First-principles data

Task: estimate the GGA-PBEsol result for HfSn2GeO8 (space group Immm).
Answer: ε_s 20